| compound | space group | theory | result |
|---|---|---|---|
| In₂MoWAs₂ | C2/m | PBEsol | conventional cell volume 210.6 Å³; number of formula units Z 2 |
| AlNiRhMn | F-43m | PET-OMat-S (machine-learned potential) | conventional cell volume (Z = 4) 208.1 Å³ |
| half-Heusler PtScSb | - | LDA | unit-cell volume 247.7 Å³; number of formula units Z 4 |
| AlInS₃ | Cc | PET-MAD-S 1.6 (machine-learned potential) | volume of the conventional unit cell (20 atoms) 487.5 Å³ |
| PbHfSr₂O₆ | Fm-3m | PBE | unit cell volume (Z = 4) 591.5 Å³ |
| NbAg₃S₄ | P-43m | PBE | unit cell volume 223.2 Å³; number of formula units Z 1 |
| Mg15Rh3CuHg2 | C2/m | PBEsol | unit-cell volume 820.5 Å³; number of formula units Z 2; volume per atom 19.54 Å³ |
| GaZnMn₄C₂ | P-6m2 | PBEsol | cell volume 85.73 Å³; number of atoms in the cell 8 |
| NbTiSrNaO₆ | F-43m | HSE06 | volume of the unit cell (40 atoms) 479.5 Å³ |
| YPo | Fm-3m | r²SCAN+rVV10+SOC | cell volume (8 atoms) 250.5 Å³; volume per atom 31.31 Å³ |
| InPt₃Sc₄ | R-3m | PBEsol | volume of the unit cell (hexagonal axes) 439.8 Å³; number of atoms in the cell 24 |
| Zr₂HfCN₂ | Imm2 | PBEsol | volume of the unit cell (12 atoms) 143.6 Å³; volume per atom 11.96 Å³ |
| Si₄GeSn₃ | Cm | LDA | conventional cell volume 390.1 Å³; number of atoms in the cell 16; volume per atom 24.38 Å³ |
| Ca₅Sb₃ | P6₃/mcm | r2SCAN | volume of the conventional unit cell 495.5 Å³; number of atoms in the cell 16 |
| GaPdNiTi | F-43m | r2SCAN | unit cell volume 220.0 Å³; number of atoms in the cell 16 |
| C₁₈H₁₅F₃O₂S₂ | P-1 | r²SCAN+rVV10 | cell volume V 811.2 Å³; number of formula units Z 2; volume per atom 10.14 Å³ |